We ran rVV10 on TiYO (space group P4/nmm) and found that its energy of formation is -2.01 eV/atom.
When AlAgSbS4 (space group Imma) is calculated with r²SCAN, the electrons per atom (filled shells, Ag 4d) is 9.8, the band centre from the Fermi level (filled shells, Ag 4d) is -3.61 eV, the electrons per atom (filled shells, Al 3p) is 1.7, the electrons per atom (filled shells, Sb 5s) is 1.7, the band centre from the Fermi level (filled shells, Sb 5s) is -9.11 eV and the electrons per atom (filled shells, Sb 5p) is 2.3.